DFT results

Ga2Se3 (#109) by r2SCAN+rVV10 → main component Vzz of the EFG tensor at Ga -5.13 ×10²¹ V/m², EFG asymmetry parameter η at the Ga site 0.43, Ga quadrupolar coupling magnitude 21.2 MHz, highest nuclear quadrupole resonance frequency of gallium 10.9 MHz
YLu (P-3m1), 2 + 2 superlattice by GGA-PBEsol → volume per atom 29 Å3/atom
Ba3Ti2O7 (Fmm2), Ba and Ti on each other's sites, charge: 0 by r²SCAN → formation energy of a close antisite pair 5.37 eV
HgSnCl2 (#166) by r2SCAN+rVV10 shifted to the HSE06 gap → n(E ⊥ c) at 589 nm 2.45, refractive index nc at 589 nm 2.36
PbO2(110) (#12), t_film = 8.8 Å by optB86b-vdW → surface ionization potential 6.9 eV
Sr2PdAg3Ga4 (#115) by r²SCAN → C11 90.9 GPa, C12 36.4 GPa, C13 63.6 GPa, C33 84.0 GPa, C44 26.9 GPa, C66 19.4 GPa
WMo2Se4S2 (#156), n-type carriers by r2SCAN+SOC (remark: The undoped crystal's own electrons and holes change the coefficient by 10 μV/K or more up to 10¹⁸ per cm³ at 900 K, and the second set's often at heavier doping and lower temperature too. Those values hang on the gap, and on giving electrons and holes the same relaxation time. r2SCAN usually makes a gap too narrow. HSE06 gives these bands a gap of 1.13 eV) → S (900 K, doping 1e+18 cm⁻³) -418 μV/K, S (900 K, doping 1e+19 cm⁻³) -382 μV/K, S (900 K, doping 1e+20 cm⁻³) -198 μV/K, S (900 K, doping 1e+21 cm⁻³) -100 μV/K
CaNiAuSi2 (#119) by r²SCAN → average Bader charge of Ca 1.41 e, average Bader charge of Ni -0.26 e, average Bader charge of Au -1.28 e, average Bader charge of Si 0.07 e
4H-SiC (P63mc), P on C's site next to interstitial O by r²SCAN (remark: P_C–O_i(+1) is lower with its parts further apart) → metastable (+/0) CTL above the VBM 2.34 eV
CaLa3In2 (#51) by r²SCAN → mean Ca Bader volume 17.8 Å^3, mean La Bader volume 28.9 Å^3, mean In Bader volume 45.9 Å^3
Ce4PaO10 (#139) by r²SCAN → interband contribution to ε2 at 3 eV 4.3, interband contribution to ε2 at 5 eV 3.7
TaSe3 (#59) by r2SCAN+rVV10 → Fermi-level DOS projected onto Ta 5d orbitals (per eV per Ta atom) 0.23, Fermi-level DOS projected onto Se 4p orbitals (per eV per Se atom) 0.38
TlNbOCl4 (#5) by r2SCAN+SOC → VB spin splitting 0.00 meV, spin splitting of the conduction band 3 meV, spin-splitting coefficient α for conduction electrons 0.08 eV Å
Ti(10-10) contact to 1L-GaSe by r2SCAN+rVV10 (remark: the sheet didn't stay whole) → unrelaxed W_sep 5.758 J m-2, interlayer distance 1.231 Å, contact work function 3.897 eV, vacuum level (VL) shift due to the added sheet 1.354 eV
Pm2GeI2 (#164) by r2SCAN+rVV10 → volume per atom 35 Å3/atom
SrLaCu2Si2 (#164) by r²SCAN → C11 140 GPa, C12 53.3 GPa, C13 40.2 GPa, C33 112 GPa, C44 41.5 GPa, C14 -2.4 GPa
NaAlO2 (Pna21) by r²SCAN → r2SCAN band gap before spin-orbit correction 4.63 eV
AgNO3 (#161) by GGA-PBEsol (remark: without LO-TO splitting) → highest optical phonon frequency at Γ 1289 cm⁻¹
Ti6O11 (P-1) by r2SCAN+U → energy above the convex hull 15 meV per atom, density ρ 3.92 g/cm3
KNaSO4 (#164), p-type transport by HSE06+SOC (remark: The holes are so heavy that they may hop rather than move in bands, which the calculation assumes) → S (600 K, doping 1e+18 cm⁻³) 864 μV/K, S (600 K, doping 1e+19 cm⁻³) 666 μV/K, S (600 K, doping 1e+20 cm⁻³) 468 μV/K, S (600 K, doping 1e+21 cm⁻³) 269 μV/K
Ba0.8Nb0.2O1.11N0.12/4H-SiC by dielectric-dependent PBE0 (remark: a learned potential made the glass) → calculated electronic band gap of the insulating layer 4.317 eV
Ti3TaCo4Al4 (#25), ε_biax = +1% in the (001) plane by EAM (force field) (remark: doubtful: it relaxed to a cell whose proportions differ from the given one's by over 8%) → total energy per atom referenced to zero strain 0.857 meV per atom, mean in-plane stress σ∥ (positive = tensile) 0.894 GPa
Cs2NbI4Br2 (#139) by r2SCAN+rVV10 → energy above the convex hull 0.0 meV per atom, cohesion energy 3.21 eV atom⁻¹, density ρ 4.75 g/cm3, formation energy with SOC -1.302 eV atom⁻¹
NaZr2V3O12 (#167) by r2SCAN shifted to the HSE06 gap → n(E ⊥ c) at 589 nm 2.00, refractive index nc at 589 nm 1.98
Ba7HfZr6O21 (R-3) by r²SCAN → incompressibility 165 GPa
F-43m CdS(100) on Pnnm OsP2(101) by r2SCAN+rVV10 → interface separation energy 1.67 J m-2, minimum atom–atom distance between film and substrate 2.12 Å, interfacial dipole energy 1.22 eV
KTlCdGeTe4 (I222) by r2SCAN+rVV10 → electron m* (∥ b) 0.39 mₑ, conduction-band effective mass along a 0.55 mₑ, electron mass parallel to the c-axis 0.83 mₑ
Sb(0001) on YVO4(100) (zircon structure) by r2SCAN+rVV10 (remark: this method failed a lab check: a work of adhesion's change between two substrates) → work of interfacial separation per unit area 0.320 J m-2, adhesion energy Wad (capped at twice the metal's surface energy) 0.320 J m-2
K4ZnW3O12 (#2) by HSE → ΔHf -2.1 eV atom⁻¹
Sr2YInS5 (#36) by r²SCAN → average Bader charge of Sr 1.56 e, average Bader charge of Y 2.02 e, average Bader charge of In 1.34 e, average Bader charge of S -1.30 e
CaCu6O8 (Fm-3m), temperature: 300 by Boltzmann equation in r2SCAN+U (remark: without scattering by electrons or spins; metallic, and in good metals electrons carry most of the heat; the lattice part leaves out scattering by electrons, so may be too high) → mean phonon thermal conductivity κph at room temperature calculated using r2SCAN with a Hubbard U correction 20.13 W m⁻¹ K⁻¹, lattice thermal conductivity along the least conductive direction at room temperature (BTE, r2SCAN+U) 20.13 W m⁻¹ K⁻¹, lattice thermal conductivity anisotropy κ_max/κ_min at room temperature (r2SCAN+U, BTE) 1.00
Zr4PtGa (#97) by r²SCAN → calculated energy band gap 0.0 eV